Calculated properties

| Compound | Space group | Functional | Fermi-level density of states [per eV per atom] |
|---|---|---|---|
| Sr3Ga4Sn4 | Immm | r²SCAN | 0.32 |